First-principles data

Within HSE12+SOC, a (0001) film of MgAg3In3 intermetallic (~11 Å thick, indexed on the ordered crystal's axes, outermost In replaced by Tl) (remark: doubtful) is found to have a work function of 3.98 eV.
zuktamrurite (FeP2) was studied in DFT-r2SCAN, where its bulk modulus equals 188 GPa.
Within DFT-r2SCAN, Na3Cr3TiS8 [R-3m] is found to have a Curie Weiss temperature of 11 K.
Within r²SCAN+U, VFeAsO6 [P42nm] (at 300 kelvin) is found to have a lattice thermal conductivity within one 100 nm grain (a) of 8.4 W/(m K), a lattice thermal conductivity within one 100 nm grain (b) of 8.4 W/(m K) and a lattice thermal conductivity within one 100 nm grain (c) of 8.6 W/(m K).
Within r²SCAN and r²SCAN+rVV10, MgSrBaSbAs [Cmc21] is found to have a static permittivity of 14.7.
Mg3Ag2Al intermetallic [Fd-3m] was studied in DFT-r2SCAN, where its states at the Fermi level per eV per atom of its element (Ag 4d) equals 0.057 and its states at the Fermi level per eV per atom of its element (Al 3p) equals 0.53.
Ca3Ta2O8 [I41/a] was studied in DFT-r2SCAN, where its elastic constant (C11) equals 203 GPa, its elastic constant (C12) equals 89.1 GPa, its elastic constant (C13) equals 97.0 GPa, its elastic constant (C33) equals 199 GPa, its elastic constant (C44) equals 70.0 GPa and its elastic constant (C66) equals 65.7 GPa.
BiCdSrCs2As [Pbam] was studied in HSE06 with spin-orbit coupling, where its valley splitting of the valence edge in HSE06 equals 0.000 meV, its share of Rashba's pattern in the conduction edge's spins in HSE06 equals 0.00 % and its share of Rashba's pattern in the valence edge's spins in HSE06 equals 0.00 %.
Within r²SCAN+rVV10, the indium chromium selenide In2CrSe4 [Imma] is found to have a net moment of 0.53 μB/atom.
Ba7Sr2 intermetallic [P-62m] was studied in DFT-r2SCAN, where its density equals 3.27 g/cm³.
Within DFT-r2SCAN, Hf3Zr3MnSn2 [P-62m] is found to have an energy of formation of -0.38 eV/atom.
Cd2STe [R3m] (ordering with R3m symmetry, 12% of pairs unlike) was studied in BEEF-vdW, where its volume equals 31.7 Å³/atom.
Within DFT-r2SCAN, EuGeF6 [Fm-3m] is found to have a shear modulus of 21.0 GPa, a Young's modulus of 56.2 GPa, a Poisson ratio of 0.34, a density of 3.75 g/cm³, a hydrostatic bulk modulus of 57.5 GPa and a universal anisotropy index of 11.
BaRb2GeTe4 [P1] was studied in r²SCAN+rVV10, where its bulk modulus equals 18 GPa.
the sodium silver thallium selenide NaAg2TlSe2 [P-3m1] was studied in DFT-PBEsol, where its bulk modulus equals 38 GPa.
ScZrAl intermetallic [I4mm] was studied in DFT-r2SCAN (remark: metallic, and in good metals electrons carry most of the heat), where its bulk over shear modulus equals 1.99, its longitudinal sound speed equals 5.81 km/s, its transverse sound speed equals 3.19 km/s, its mean sound speed equals 3.55 km/s, its Debye temperature equals 384 K and its minimum lattice thermal conductivity equals 0.89 W/(m K).
Sr2MgBiP [Cmc21] was studied in r²SCAN+rVV10 and r²SCAN, where its elastic constant (C44) equals 23.9 GPa, its elastic constant (C55) equals 30.3 GPa and its elastic constant (C66) equals 25.6 GPa.
Within r²SCAN shifted to the HSE06 gap, the lithium scandium fluoride Li4ScF7 [F-43m] is found to have a refractive index at long wavelengths of 1.36, an electronic permittivity of 1.84, a refractive index at 589 nm of 1.36, a Abbe number of 94, an onset of direct absorption at 1 per μm of 9.65 eV and a theoretical onset above band gap of 0.02 eV.
Within DFT-r2SCAN, CsPF6 [R-3m] is found to have a theoretical band gap of 8.53 eV.
Cs3ClF2 [P-3m1] was studied in r²SCAN+rVV10 shifted to the HSE06 gap, where its refractive index at long wavelengths equals 1.58, its electronic permittivity equals 2.49, its refractive index at 589 nm equals 1.59, its birefringence at long wavelengths equals 0.013, its birefringence at 589 nm equals 0.014 and its Abbe number equals 59.
Within r²SCAN+U, the iron tin tungsten oxide FeSnWO6 [C2/c] is found to have an electrons per atom (filled shells, Fe 3d) of 6.1, a band centre from the valence band top (filled shells, Fe 3d) of -3.60 eV, an electrons per atom (filled shells, Sn 5s) of 0.6, a band centre from the valence band top (filled shells, Sn 5s) of -8.36 eV, an electrons per atom (filled shells, Sn 5p) of 0.8 and a band centre from the valence band top (filled shells, Sn 5p) of -5.97 eV.
the titanium nickel tin antimonide Ti2Ni2SnSb [I-42d] (at 300 kelvin) was studied in DFT-r2SCAN (remark: metallic, and in good metals electrons carry most of the heat; the lattice part leaves out scattering by electrons, so may be too high), where its lattice thermal conductivity equals 12 W/(m K), its isotopically pure lattice thermal conductivity equals 13 W/(m K), its lattice thermal conductivity in 100 nm grains equals 7.0 W/(m K), its lattice thermal diffusivity equals 5.5 mm²/s, its isochoric heat capacity equals 2.25 MJ/(m³ K) and its heat capacity weighted anharmonic linewidth percent of frequency equals 0.69.
Within DFT-HSE06, MnAu5 [P-62m] (at 3 GPa) is found to have a net moment of 0.77 μB/atom.
the platinum nickel germanide Pt2NiGe [Fmmm] was studied in DFT-r2SCAN, where its rms displacement at 298 K (Pt, a) equals 0.083 Å, its rms displacement at 298 K (Pt, b) equals 0.075 Å, its rms displacement at 298 K (Pt, c) equals 0.074 Å, its rms displacement at 298 K (Ni, a) equals 0.076 Å, its rms displacement at 298 K (Ni, b) equals 0.088 Å and its rms displacement at 298 K (Ni, c) equals 0.091 Å.
Within r²SCAN+rVV10 with HSE06 band edges, ScAl3C3(0001) (P63/mmc) with an YPd3(111) (Pm-3m) overlayer (remark: this method failed a lab check: a barrier's change between two metals on one substrate) is found to have an electron barrier of 0.697 eV and a hole barrier of 0.0328 eV.
Within DFT-r2SCAN, the terbium copper tin sulfide Tb3CuSnS7 [P63] (remark: signs depend on the cell's orientation) is found to have an electrons' part of the Pockels coefficient (r33) of 0.44 pm/V, an electrons' part of the Pockels coefficient (r51) of 0.24 pm/V, an electrons' part of the Pockels coefficient (r13) of 0.24 pm/V and an electrons' part of the Pockels coefficient (r41) of 0.00 pm/V.
Within DFT-r2SCAN, the silver gallium sulfide AgGaS2 [P21/c] is found to have a net moment of 0.00 μB/atom.
Tb5NiPb3 intermetallic [P63/mcm] was studied in DFT-r2SCAN, where its reflectance (450 nm) equals 51 %, its reflectance (550 nm) equals 44 %, its reflectance (633 nm) equals 47 % and its reflectance (650 nm) equals 48 %.
Within DFT-r2SCAN, the scandium nickel germanide Sc2NiGe2 [P4/mbm] is found to have an electrons per atom (filled shells, Ge 4p) of 3.2 and a band centre from the Fermi level (filled shells, Ge 4p) of -3.29 eV.
the cesium vanadium oxide Cs2V2O5 [C2/m] was studied in r²SCAN+U shifted to the HSE06 gap, where its onset of direct absorption at 1 per μm equals 3.32 eV, its theoretical onset above band gap equals 0.14 eV, its onset of direct absorption at 10 per μm equals 3.42 eV, its direct absorption at 589 nm equals 0.00 per μm and its efficiency of an ideal solar cell 0.5 μm thick by direct absorption equals 2.0 %.
Within DFT-r2SCAN, Ba3Ti3O6(BO3)2 [P-62m] is found to have a largest electrons' part of the Pockels coefficient of 0.45 pm/V.
Within DFT-HSE06, Hf_Al-Zr_Al in sapphire (Al2O3) (remark: shallow levels aren't counted) is found to have a highest stable charge of 2 e.